1. Ti3V5Cr16 (P-43m): GGA-PBEsol unit cell volume 298.3 Å³, number of atoms in the cell 24
2. AgIn5Sb (I4mm, no. 107): PET-OMat-S (machine-learned potential) volume of the conventional unit cell (Z = 2) 366.3 Å³
3. Fe5Pt (P4/mmm): r²SCAN unit cell volume 75.00 Å³, number of formula units Z 1, volume per atom 12.50 Å³
4. PbCl2-type BaBr2: rev-vdW-DF2 cell volume (12 atoms) 402.8 Å³, volume per atom 33.57 Å³
5. Sc2Zn3Si (Fmmm, no. 69): GGA-PBEsol cell volume (Z = 8) 783.7 Å³
6. CdHg2S2Se (R3m, no. 160): PBEsol+D3(BJ) volume of the unit cell (hexagonal axes, Z = 3) 458.3 Å³
7. PtClF (P2_1, no. 4): r2SCAN+rVV10 cell volume V (Z = 2) 110.6 Å³
8. Ir2CuZn (P4mm, no. 99): GGA-PBEsol unit cell volume 53.26 Å³, number of formula units Z 1
9. SbF4I (P4/nmm, no. 129): DFT-LDA conventional cell volume (Z = 2) 211.4 Å³, volume per atom 17.62 Å³
10. AgMn(PO4)2 (P-1): r2SCAN+U unit cell volume 151.1 Å³, number of atoms in the cell 12
11. Cu3VSe2S2 (Cmm2): DFT-LDA unit cell volume (16 atoms) 305.6 Å³, volume per atom 19.10 Å³
12. TaNbTiN3 (P-6m2, no. 187): PET-OMat-S (machine-learned potential) unit-cell volume 125.2 Å³, number of formula units Z 2
13. TaMoNiAl (F-43m, no. 216): EAM (force field) unit cell volume 250.9 Å³, number of atoms in the cell 16, volume per atom 15.68 Å³
14. KLiSO4 (P31c, no. 159): r²SCAN cell volume V (Z = 2) 196.8 Å³
15. SnTiF6 (Fm-3m): r²SCAN unit cell volume (Z = 4) 619.5 Å³
16. Hf2Nb2VC5 (R3m): SevenNet-l3i5 (machine-learned potential) cell volume (hexagonal axes) 341.7 Å³, number of atoms in the cell 30, volume per atom 11.39 Å³
17. YCo5 (P6/mmm): r²SCAN unit-cell volume (6 atoms) 82.92 Å³, volume per atom 13.82 Å³
18. AgBiS2 (R-3m, no. 166): GGA-PBE cell volume V (hexagonal axes, Z = 3) 270.7 Å³
19. CS2 (Pa-3, no. 205): HSE06+D3 unit cell volume (Z = 4) 368.3 Å³
20. La4Co2Zn2Cd (P2/m, no. 10): GGA-PBEsol cell volume V 206.2 Å³, number of formula units Z 1
21. Nb2Ru (I4/mmm, no. 139): HSE volume of the unit cell 97.89 Å³, number of formula units Z 2
22. ordered Ag2SnSe1.5S0.5Te (P1, no. 1): GGA-PBEsol volume of the conventional unit cell 336.4 Å³, number of atoms in the cell 12
23. Na3P (P6_3cm, no. 185): r²SCAN conventional cell volume 554.4 Å³, number of atoms in the cell 24
24. Sr3CaAu4As4 (C2/m): GGA-PBEsol volume of the unit cell 563.7 Å³, number of atoms in the cell 24, volume per atom 23.49 Å³